First-principles data

We ran rigid-ion Morse (force field) on SrCaSc<sub>4</sub>O<sub>8</sub> (F-43m) (biaxially strained by +1.5% in the (110) plane) and found that its ΔE vs. the undeformed cell is 3.815 meV/atom and its mean in-plane stress σ<sub>∥</sub> (positive = tensile) is 2.942 GPa. We ran r2SCAN+rVV10 on K6MnSe4 (P63mc) and found that its incompressibility is 22 GPa.